L12 FePd3 (Pm-3m) by SevenNet-l3i5 (machine-learned potential) => unit cell volume (4 atoms) 59.22 Å³
orthorhombic NaAgSe (Cmme, orthorhombic) by GGA-PBEsol => unit cell volume (12 atoms) 320.4 Å³, volume per atom 26.70 Å³
rhombohedral Ba₂Ir₂Zn (R3̄m, rhombohedral) by r²SCAN+rVV10 => cell volume V (hexagonal axes) 491.4 Å³, number of atoms in the cell 15
orthorhombic VIr (Cmcm, orthorhombic) by vdW-DF-C09 => volume of the conventional unit cell (Z = 8) 216.8 Å³
tetragonal MnCo₂Ir (P4/nmm, tetragonal) by r²SCAN => unit cell volume 202.1 Å³, number of atoms in the cell 16
triclinic HfZrSSe₂Te (P1, triclinic) by vdW-DF3-opt2 => unit cell volume 310.6 Å³, number of formula units Z 2
tetragonal NiCd₈ (I4/mmm, tetragonal) by GGA-PBEsol => conventional cell volume 344.8 Å³, number of formula units Z 2
tetragonal NiCu₄Al₅ (P4/mmm, tetragonal) by r²SCAN+rVV10 => unit-cell volume (Z = 1) 125.6 Å³
Th3RuIr2Sn3 (P-62m) by r²SCAN => unit cell volume (9 atoms) 203.4 Å³, volume per atom 22.60 Å³
monoclinic Sc₃Bi₂Se (C2/m, monoclinic) by r²SCAN => volume of the conventional unit cell 298.4 Å³, number of formula units Z 2, volume per atom 24.87 Å³
monoclinic Al₄N₃F₃ (C2, monoclinic) by r²SCAN => volume of the conventional unit cell 192.6 Å³, number of formula units Z 2
monoclinic ScTi₄Se₈ (C2, monoclinic) by r²SCAN => volume of the unit cell 576.9 Å³, number of atoms in the cell 26
tetragonal Ti₅In₄Ga (P4/mmm, tetragonal) by PET-OMat-S (machine-learned potential) => unit cell volume 185.4 Å³, number of atoms in the cell 10
monoclinic LaY₅Bi₆ (C2/m, monoclinic) by GGA-PBEsol => volume of the conventional unit cell 748.1 Å³, number of formula units Z 2
GeSi4C5 (Cm) by GGA-PBEsol => cell volume 216.4 Å³, number of atoms in the cell 20, volume per atom 10.82 Å³
TlCdCrCl6 (P312) by MACE-MPA-0 (machine-learned potential) => unit cell volume (9 atoms) 274.5 Å³
CdHgS2 (I-42d) by GGA-PBEsol => unit cell volume 402.5 Å³, number of formula units Z 4
orthorhombic K₂NaFe₃O₆ (Cmc2₁, orthorhombic) by r²SCAN+U => unit-cell volume 771.4 Å³, number of formula units Z 4
trigonal Ir₅Pd (P3̄m1, trigonal) by r²SCAN => volume of the conventional unit cell (Z = 1) 86.26 Å³
monoclinic TaCl₅ (C2/m, monoclinic) by LDA => conventional cell volume 1725 Å³, number of formula units Z 12
LaAu3B (Pm-3m) by r²SCAN => volume of the unit cell 95.83 Å³, number of formula units Z 1
triclinic CuCoScF₇ (P1̄, triclinic) by r²SCAN+U => conventional cell volume (Z = 2) 241.2 Å³
tetragonal RuRh₂Pt (I4̄m2, tetragonal) by r²SCAN => unit-cell volume 112.2 Å³, number of atoms in the cell 8
rhombohedral Ca₂Ir₃Si (R3̄m, rhombohedral) by LDA => unit cell volume (hexagonal axes) 297.5 Å³, number of atoms in the cell 18, volume per atom 16.53 Å³